First-principles data

Task: estimate the r²SCAN result for ZrCrSi (P4/nmm).
Answer: reflectance (450 nm) 43 %, reflectance (550 nm) 52 %, reflectance (633 nm) 52 % and reflectance (650 nm) 52 %

Task: estimate the r²SCAN result for tetragonal Sn4Cu3PtCa2 (P-4m2).
Answer: reflectance (450 nm) 45 %, reflectance (550 nm) 50 %, reflectance (633 nm) 65 % and reflectance (650 nm) 67 %

Q: What does r²SCAN give for La2PtAgZn (P21/m)?
A: The reflectance (450 nm) is 41 %, the reflectance (550 nm) is 54 %, the reflectance (633 nm) is 58 % and the reflectance (650 nm) is 59 %.

Q: What does r²SCAN give for tetragonal Ni2USi2 (I4/mmm)?
A: The reflectance (450 nm) is 37 %, the reflectance (550 nm) is 48 %, the reflectance (633 nm) is 52 % and the reflectance (650 nm) is 53 %.

Task: estimate the r²SCAN result for monoclinic Y5TeS4 (C2/m).
Answer: reflectance (450 nm) 24 %, reflectance (550 nm) 54 %, reflectance (633 nm) 69 % and reflectance (650 nm) 71 %

Task: estimate the r²SCAN result for orthorhombic AgSmAs2 (Pnma).
Answer: reflectance (450 nm) 48 %, reflectance (550 nm) 48 %, reflectance (633 nm) 47 % and reflectance (650 nm) 47 %

Q: What does r²SCAN give for Rh2CuAl8 (C2/m)?
A: The reflectance (450 nm) is 55 %, the reflectance (550 nm) is 54 %, the reflectance (633 nm) is 56 % and the reflectance (650 nm) is 56 %.

Task: estimate the r²SCAN result for orthorhombic Mo6VTa5 (Immm).
Answer: reflectance (450 nm) 54 %, reflectance (550 nm) 52 %, reflectance (633 nm) 55 % and reflectance (650 nm) 56 %

Task: estimate the r²SCAN result for tetragonal Ga5PtHf (P4/mmm).
Answer: reflectance (450 nm) 57 %, reflectance (550 nm) 58 %, reflectance (633 nm) 63 % and reflectance (650 nm) 62 %

Q: What does r²SCAN give for Y4BiSeS2 (P2/m)?
A: The reflectance (450 nm) is 29 %, the reflectance (550 nm) is 30 %, the reflectance (633 nm) is 38 % and the reflectance (650 nm) is 40 %.

Q: What does r²SCAN give for Mg3AgZn2 (P4/mmm)?
A: The reflectance (450 nm) is 88 %, the reflectance (550 nm) is 83 %, the reflectance (633 nm) is 86 % and the reflectance (650 nm) is 86 %.

Q: What does r2SCAN+rVV10 give for orthorhombic La4P3Cl (Cmmm)?
A: The reflectance (450 nm) is 26 %, the reflectance (550 nm) is 24 %, the reflectance (633 nm) is 20 % and the reflectance (650 nm) is 19 %.

Task: estimate the r²SCAN result for orthorhombic RuGdC2 (Cmcm).
Answer: reflectance (450 nm) 46 %, reflectance (550 nm) 49 %, reflectance (633 nm) 45 % and reflectance (650 nm) 45 %

Q: What does r²SCAN give for cubic SnAuRh2 (Fm-3m)?
A: The reflectance (450 nm) is 46 %, the reflectance (550 nm) is 51 %, the reflectance (633 nm) is 58 % and the reflectance (650 nm) is 59 %.

Task: estimate the r²SCAN result for rhombohedral Ga3Pd4Mg (R3).
Answer: reflectance (450 nm) 54 %, reflectance (550 nm) 54 %, reflectance (633 nm) 55 % and reflectance (650 nm) 53 %

Q: What does r²SCAN give for MgCu3Au4 (Pmma)?
A: The reflectance (450 nm) is 54 %, the reflectance (550 nm) is 69 %, the reflectance (633 nm) is 77 % and the reflectance (650 nm) is 79 %.

Task: estimate the r2SCAN+U result for cubic FeMgSr2O6 (Fm-3m).
Answer: reflectance (450 nm) 41 %, reflectance (550 nm) 32 %, reflectance (633 nm) 24 % and reflectance (650 nm) 22 %

Task: estimate the r²SCAN result for monoclinic Al6Pd3Mg (P21/m).
Answer: reflectance (450 nm) 56 %, reflectance (550 nm) 56 %, reflectance (633 nm) 57 % and reflectance (650 nm) 57 %

Q: What does r²SCAN give for TaWMo2 (P4/mmm)?
A: The reflectance (450 nm) is 53 %, the reflectance (550 nm) is 52 %, the reflectance (633 nm) is 58 % and the reflectance (650 nm) is 59 %.

Task: estimate the r²SCAN result for KEuPd4 (F-43m).
Answer: reflectance (450 nm) 51 %, reflectance (550 nm) 52 %, reflectance (633 nm) 52 % and reflectance (650 nm) 55 %

Task: estimate the r²SCAN result for Sr3Ga2Ge4 (C2/m).
Answer: reflectance (450 nm) 51 %, reflectance (550 nm) 49 %, reflectance (633 nm) 48 % and reflectance (650 nm) 48 %

Q: What does r²SCAN give for rhombohedral Cu5Ge2 (R3m)?
A: The reflectance (450 nm) is 54 %, the reflectance (550 nm) is 32 %, the reflectance (633 nm) is 63 % and the reflectance (650 nm) is 69 %.

Task: estimate the r²SCAN result for orthorhombic Al3GaY2 (Pmm2).
Answer: reflectance (450 nm) 54 %, reflectance (550 nm) 55 %, reflectance (633 nm) 51 % and reflectance (650 nm) 51 %

Q: What does r²SCAN give for cubic Al12Y17 (I-43m)?
A: The reflectance (450 nm) is 55 %, the reflectance (550 nm) is 58 %, the reflectance (633 nm) is 58 % and the reflectance (650 nm) is 59 %.

Q: What does r²SCAN give for UMn2 (Fd-3m)?
A: The reflectance (450 nm) is 58 %, the reflectance (550 nm) is 60 %, the reflectance (633 nm) is 65 % and the reflectance (650 nm) is 66 %.

Q: What does r²SCAN give for tetragonal Ga3AuMg4 (P4/mmm)?
A: The reflectance (450 nm) is 60 %, the reflectance (550 nm) is 90 %, the reflectance (633 nm) is 93 % and the reflectance (650 nm) is 93 %.

Task: estimate the r²SCAN result for tetragonal AlPd6Sc (P4/mmm).
Answer: reflectance (450 nm) 63 %, reflectance (550 nm) 60 %, reflectance (633 nm) 56 % and reflectance (650 nm) 55 %

Q: What does r²SCAN give for cubic Pd7Mn (Fm-3m)?
A: The reflectance (450 nm) is 59 %, the reflectance (550 nm) is 63 %, the reflectance (633 nm) is 70 % and the reflectance (650 nm) is 71 %.

Task: estimate the r²SCAN result for SrHg2 (Imma).
Answer: reflectance (450 nm) 50 %, reflectance (550 nm) 50 %, reflectance (633 nm) 64 % and reflectance (650 nm) 64 %

Task: estimate the r²SCAN result for CaMgZn (P4/nmm).
Answer: reflectance (450 nm) 65 %, reflectance (550 nm) 76 %, reflectance (633 nm) 79 % and reflectance (650 nm) 79 %

Q: What does r²SCAN give for tetragonal GaIn3Zn4Ca2 (P-4m2)?
A: The reflectance (450 nm) is 55 %, the reflectance (550 nm) is 61 %, the reflectance (633 nm) is 59 % and the reflectance (650 nm) is 59 %.

Task: estimate the r²SCAN result for Sr2Ta2O5N (P4/mmm).
Answer: reflectance (450 nm) 9 %, reflectance (550 nm) 6 %, reflectance (633 nm) 3 % and reflectance (650 nm) 5 %